{"formula": "CoK2O2", "sg": "P2_1/c, monoclinic", "xc": "r2SCAN", "bulk modulus B0 [GPa]": 36}
{"formula": "Ga3RhCa", "sg": "I4mm, tetragonal", "xc": "PET-OMat-S (machine-learned potential)", "bulk modulus B0 [GPa]": 67}
{"formula": "Pt6Rh2V", "sg": "C2/m, monoclinic", "xc": "r2SCAN", "bulk modulus B0 [GPa]": 253}
{"formula": "NiZr2AsP", "sg": "P6_3/mmc, hexagonal", "xc": "r2SCAN", "bulk modulus B0 [GPa]": 159}
{"formula": "magnesium germanium diarsenide", "sg": "P-4m2, tetragonal", "xc": "r2SCAN", "bulk modulus B0 [GPa]": 60}
{"formula": "C12N2Br2F8", "sg": "P2_1/c, monoclinic", "xc": "r2SCAN+D4", "bulk modulus B0 [GPa]": 13}
{"formula": "YAg5As", "sg": "P4/mmm", "xc": "MACE-MPA-0 (machine-learned potential)", "bulk modulus B0 [GPa]": 63}
{"formula": "MnFeP2O8", "sg": "P2_1/m, monoclinic", "xc": "r2SCAN+U", "bulk modulus B0 [GPa]": 61}